DFT results

r²SCAN predicts that W2MoCoB3 (Cmcm) has a C11 of 571 GPa, a C12 of 243 GPa, a C13 of 233 GPa, a C22 of 625 GPa, a C23 of 178 GPa and a C33 of 647 GPa.